Task: estimate the r2SCAN result for the (11-1) surface of HfSi2O6 (space group C2/c) (ending in O over Si, from the bulk band edges).
Answer: surface electron affinity 2.50 eV

Q: What does r2SCAN+rVV10 give for a (0 1 -1)-oriented surface of C<sub>2</sub>H<sub>7</sub>GdO<sub>8</sub>S (space group P-1) (outermost layer O, subsurface H, from the bulk band edges)?
A: The surface electron affinity is 2.87 eV.

Task: estimate the r2SCAN+rVV10 result for a (1 0 5)-oriented surface of Ag<sub>3</sub>Al<sub>2</sub>InSe<sub>6</sub> (space group I-4) (outermost layer Ag, subsurface AgSe, from the bulk band edges).
Answer: surface electron affinity 4.61 eV

Q: What does r2SCAN+rVV10 give for a (1 0 0)-oriented surface of HgMg<sub>2</sub>Se<sub>5</sub>Zn<sub>2</sub> (space group I-4m2) (outermost layer HgMg2Se5Zn2, subsurface HgMg2Se5Zn2, from the bulk band edges)?
A: The surface electron affinity is 4.37 eV.